Calculated properties

rev-vdW-DF2 gives a freestanding sheet of CdI2-type PtO$_2$ (2-layer) an energy of cleavage of 0.39 J/m^2. a learned potential, Reuss's bound at 300 K, on a structure that the potential relaxed and DFT didn't predicts that Tb$_3$Rh$_2$Pd$_2$In (space group P4/mmm) has a Reuss bulk modulus at 300 K from a machine-learning interatomic potential of 107.5 GPa. r2SCAN gives Ga3As2PO12 (space group C2) (remark: doubtful) a reciprocal of the direction-averaged inverse hole effective mass of 5.563 mₑ. HSE06 gives PbPtS (space group R3) a formation enthalpy of -0.43 eV atom⁻¹. PBE+D3(BJ) gives a freestanding sheet of MoSSe (space group P$\bar{3}$m1) (2-layer) an energy of cleavage of 0.53 J/m^2. r2SCAN predicts that TiTaMoAl (space group P4mm) has an electronic DOS in a window of about ±0.2 eV centered on the Fermi energy of 0.482 states/eV per atom, a G$_{VRH}$ of 80.04 GPa, a Hill Young's modulus E$_H$ of 207.2 GPa, a stiffness matrix element C11 of 276.9 GPa, a stiffness matrix element C12 of 125.7 GPa and a stiffness matrix element C13 of 116.7 GPa. PET-OMAD-S (machine-learned potential) gives rutile GeO$_2$ (space group P4$_2$/mnm) ((001)-plane biaxial strain: -0.5%) an elastic strain energy of 0.541 meV/atom and a ⟨σ$_∥$⟩ (tension positive) of -1.862 GPa. r²SCAN+rVV10 predicts that YAuAs2 (space group P4/nmm) has a formation enthalpy of -0.84 eV atom⁻¹. vdW-DF-cx predicts that Al$_3$SbAs$_2$ (space group I$\bar{4}$m2) has a lowest ω$_{opt}$(Γ) (< 0 if imaginary) of 68.77 cm-1. r2SCAN gives La2MgTiO6 (space group P21/c) a formation enthalpy of -3.53 eV atom⁻¹. LDA predicts that TaHfC$_2$ (space group P$\bar{3}$m1) (remark: doubtful: it includes the strain energy of another functional's geometry) has a formation enthalpy of -0.43 eV atom⁻¹. r2SCAN predicts that HfTiC (space group R3m) has a formation enthalpy of -0.76 eV atom⁻¹.